DFT results

[HSE06 hybrid DFT] Ho₂Ac(OH)₉ in P6₃/m: cell volume = 396.1 Å³, number of atoms in the cell = 42, volume per atom = 9.430 Å³
[r2SCAN meta-GGA] Pb2MgSn2Se5 in R-3m: cell volume (hexagonal axes) = 807.3 Å³, number of atoms in the cell = 30
[r2SCAN meta-GGA] Ba₃ScPt₂Zn₂O₃ in P4/nmm: cell volume = 443.7 Å³, number of atoms in the cell = 22, volume per atom = 20.17 Å³
[SevenNet-0 (machine-learned potential)] PtCoO2 in R-3m: cell volume (hexagonal axes, 12 atoms) = 126.8 Å³, volume per atom = 10.57 Å³